We ran r2SCAN+rVV10 on the neutral copper vacancy in CuVO<sub>4</sub> (space group Imma, no. 74) (Cu-rich) and found that its unrelaxed formation energy is 6.10 eV and its change of net moment is 1 μB.
We ran r2SCAN on the neutral gallium vacancy in Ga<sub>8</sub>SbAs<sub>7</sub> (space group F-43m, no. 216) (site 16e at 0.13 0.13 0.13, Ga-rich) and found that its unrelaxed formation energy is 3.54 eV.
When the neutral scandium vacancy in ScFe<sub>6</sub>Sn<sub>6</sub> (space group P6/mmm, no. 191) (Sc-rich) is calculated with r2SCAN, the unrelaxed formation energy is 1.94 eV and the change of net moment is 0.0 μB.
We ran r2SCAN on the neutral silicon vacancy in Ca<sub>4</sub>Al<sub>2</sub>Si<sub>2</sub>O<sub>11</sub> (space group C2, no. 5) (Si-rich) and found that its unrelaxed formation energy is 15.49 eV and its change of net moment is 2 μB.
We ran r2SCAN on the neutral carbon vacancy in Zr<sub>3</sub>Al<sub>4</sub>C<sub>6</sub> (space group R-3m, no. 166) (site 6c at 0 0 0.19, C-rich) and found that its unrelaxed formation energy is 0.84 eV and its change of net moment is 0.0 μB.
When the neutral magnesium vacancy in inverse spinel magnesium orthostannate (space group Imma, no. 74) (site 4c at 0.25 0.25 0.25, Mg-rich) is calculated with r2SCAN, the unrelaxed formation energy is 10.27 eV and the change of net moment is 2 μB.
We ran r2SCAN on the neutral cobalt vacancy in Co<sub>3</sub>GaAl<sub>2</sub> (space group P4/mmm, no. 123) (site 2g at 0 0 0.33, Co-rich) and found that its unrelaxed formation energy is 0.98 eV and its change of net moment is 0.9 μB.
When the neutral strontium vacancy in SrPt<sub>4</sub>P<sub>6</sub> (space group C2/c, no. 15) (Sr-rich) is calculated with r2SCAN, the unrelaxed formation energy is 4.05 eV and the change of net moment is 0.0 μB.
We ran r2SCAN on the neutral copper vacancy in Cu<sub>2</sub>CdO<sub>4</sub> (space group I4<sub>1</sub>/a, no. 88) (Cu-rich) and found that its unrelaxed formation energy is 5.84 eV and its change of net moment is 1 μB.
We ran r2SCAN on the neutral bismuth vacancy in BGO (bismuth germanate) (Bi-rich) and found that its unrelaxed formation energy is 9.45 eV and its change of net moment is 1 μB.
When the neutral silicon vacancy in CoNi<sub>3</sub>Si<sub>4</sub> (space group P2<sub>1</sub>/m, no. 11) (site 2e at 0.18 0.25 0.46, Si-rich) is calculated with r2SCAN, the unrelaxed formation energy is 2.32 eV and the change of net moment is 0.0 μB.
We ran r2SCAN on the neutral gallium vacancy in YMgGa (space group P-62m, no. 189) (site 1a at 0 0 0, Ga-rich) and found that its unrelaxed formation energy is 2.56 eV.
We ran r2SCAN on a neutral Al vacancy in Li4Al3Ge3O12I (space group P-43n) (Al-rich) and found that its unrelaxed formation energy is 14.17 eV.
When a neutral Se vacancy in Pd5InSe (space group P4/mmm) (Se-rich) is calculated with r2SCAN, the unrelaxed formation energy is 1.93 eV and the change of net moment is 0.0 μB.
We ran r2SCAN on the neutral fluorine vacancy in BaCu(CO<sub>3</sub>)F<sub>2</sub> (space group Pbcm, no. 57) (F-rich) and found that its unrelaxed formation energy is 4.47 eV and its change of net moment is -1 μB.
When a neutral Al vacancy in Fe7Al12 (space group P-1) (site 2i at 0.35 0.98 0.16, Al-rich) is calculated with r2SCAN, the unrelaxed formation energy is 2.03 eV and the change of net moment is 0.0 μB.
We ran r2SCAN on a neutral Ir vacancy in IrO2 (space group P42/mnm) (Ir-rich) and found that its unrelaxed formation energy is 4.81 eV and its change of net moment is 0.0 μB.
When a neutral Cr vacancy in UCrB4 (space group Pbam) (Cr-rich) is calculated with r2SCAN, the unrelaxed formation energy is 2.64 eV and the change of net moment is 2.5 μB.
When the neutral phosphorus vacancy in cubic silicon diphosphide (P-rich) is calculated with r2SCAN, the unrelaxed formation energy is 2.47 eV.
When a neutral As vacancy in Cu12As4S13 (space group I-43m) (As-rich) is calculated with r2SCAN, the unrelaxed formation energy is 2.41 eV.
When the neutral manganese vacancy in La<sub>3</sub>Mn<sub>4</sub>Sn<sub>4</sub> (space group Immm, no. 71) (Mn-rich) is calculated with r2SCAN, the unrelaxed formation energy is 0.53 eV and the change of net moment is 3.6 μB.
When a neutral Ca vacancy in CaAg9In2 (space group R-3m) (Ca-rich) is calculated with r2SCAN, the unrelaxed formation energy is 2.60 eV and the change of net moment is 0.0 μB.
We ran r2SCAN on a neutral Sc vacancy in ScRuSi (space group P-62m) (Sc-rich) and found that its unrelaxed formation energy is 4.74 eV and its change of net moment is 0.0 μB.
We ran r2SCAN on a neutral Y vacancy in hcp Y (space group P63/mmc) (Y-rich) and found that its unrelaxed formation energy is 2.28 eV and its change of net moment is -1 μB.
We ran r2SCAN+rVV10 on the neutral selenium vacancy in příbramite (copper antimony diselenide) (site 4c at 0.38 0.25 0.6, Se-rich) and found that its unrelaxed formation energy is 2.61 eV and its change of net moment is 0.0 μB.
When the neutral boron vacancy in Ni<sub>21</sub>Ge<sub>2</sub>B<sub>6</sub> (space group Fm-3m, no. 225) (B-rich) is calculated with r2SCAN, the unrelaxed formation energy is 1.92 eV and the change of net moment is 0.8 μB.
We ran r2SCAN on the neutral germanium vacancy in AlGeP (space group P3m1, no. 156) (site 1a at 0 0 0.74, Ge-rich) and found that its unrelaxed formation energy is 3.49 eV.
We ran r2SCAN on the neutral manganese vacancy in eta-manganese(II) nitride (space group I4/mmm, no. 139) (site 2a at 0 0 0, Mn-rich) and found that its unrelaxed formation energy is 1.83 eV and its change of net moment is 3.7 μB.
We ran r2SCAN on a neutral Mg vacancy in MgNi3C (space group Pm-3m) (Mg-rich) and found that its unrelaxed formation energy is 2.51 eV.
When the neutral cadmium vacancy in CdZnSe<sub>2</sub> (space group P-4m2, no. 115) (Cd-rich) is calculated with r2SCAN+rVV10, the unrelaxed formation energy is 3.94 eV and the change of net moment is 0.0 μB.
We ran r2SCAN on a neutral Y vacancy in YCo2B2 (space group I4/mmm) (Y-rich) and found that its unrelaxed formation energy is 4.82 eV and its change of net moment is 0.0 μB.
When the neutral gold vacancy in CaAuIn (space group Pnma, no. 62) (Au-rich) is calculated with r2SCAN, the unrelaxed formation energy is 1.85 eV.